* Ba3Pd4Ga4 (I-43m): DFT (r2SCAN) lightness in the CIE L*a*b* color space 73, a* value 5, CIELAB b* -1, CIELAB chroma 5